Calculated properties

We ran r²SCAN+rVV10 with HSE06 band edges on In(101)/CsPbCl3(100) (remark: this method failed a lab check: a barrier's change between two metals on one substrate) and found that its Schottky barrier height for holes is 0.959 eV.
When largely disordered AlCu on amorphous ZrO2, with 4.5 interfacial O atoms per nm² is calculated with r²SCAN with HSE06 band edges (remark: a learned potential made the glass; doubtful), the Schottky barrier height for holes is 4.114 eV.
When Fm-3m NbN(100) on I23 Bi12GeO20(100) is calculated with r²SCAN+rVV10 with HSE06 band edges (remark: this method failed a lab check: a barrier's change between two metals on one substrate), the Schottky barrier height for holes is 2.52 eV.
When largely disordered AgAl on amorphous Al2O3 with 4.5 O/nm² between them is calculated with r²SCAN with HSE06 band edges (remark: a learned potential made the glass; doubtful), the Schottky barrier height for holes is 4.483 eV.
When crystalline Nb3ZrC4 on amorphous ZrO2, with 2 interfacial O atoms per nm² is calculated with r²SCAN with HSE06 band edges (remark: a learned potential made the glass; doubtful), the Schottky barrier height for holes is 4.142 eV.
When Mn3Si on amorphous Al2O3 is calculated with r²SCAN with HSE06 band edges (remark: a learned potential made the glass; doubtful), the Schottky barrier height for holes is 4.185 eV.
When largely disordered AlCa on amorphous ZrO2, with 2 interfacial O atoms per nm² is calculated with r²SCAN with HSE06 band edges (remark: a learned potential made the glass; doubtful), the Schottky barrier height for holes is 4.464 eV.
When Zn on amorphous SiO2 is calculated with r²SCAN with HSE06 band edges (remark: a learned potential made the glass; doubtful), the Schottky barrier height for holes is 5.127 eV.
When BiY on amorphous SiO2 is calculated with r²SCAN with HSE06 band edges (remark: a learned potential made the glass; doubtful), the Schottky barrier height for holes is 5.81 eV.
We ran r²SCAN+rVV10 with HSE06 band edges on monolayer PbI2 on NiAl(110) (remark: this method failed a lab check: a barrier's change between two contacts, against spectra) and found that its Schottky barrier height for holes is 2.13 eV.
We ran r²SCAN with HSE06 band edges on crystalline Ni3Ta on amorphous HfO2, with 4.5 interfacial O atoms per nm² (remark: a learned potential made the glass; doubtful) and found that its Schottky barrier height for holes is 3.629 eV.
We ran r²SCAN with HSE06 band edges on Tl3Ta on amorphous HfO2 (remark: a learned potential made the glass; doubtful) and found that its Schottky barrier height for holes is 4.011 eV.